In experiments on bulk MgTiO3 (R-3), the band gap is 3.7 eV (298 K).
Task: estimate the HSE06 result for a (001) slab of MgTiO<sub>3</sub> (space group P-1, No. 2) (10.1 Å film).
Answer: calculated energy gap 5.27 eV